{"formula": "Ir1 La1 Sb1", "sg": "Pnma, No. 62", "xc": "r²SCAN+rVV10", "volume [Å³/atom]": 23.1}
{"formula": "hexagonal lithium antimonide", "xc": "PET-OMAD-S (machine-learned potential)", "elastic constant C44 [GPa]": 14.16, "Poisson's ratio (Hill average)": 0.182, "longitudinal speed of sound in a polycrystal [km/s]": 4.395, "transverse speed of sound in a polycrystal [km/s]": 2.740, "elastic Debye temperature [K]": 335.5}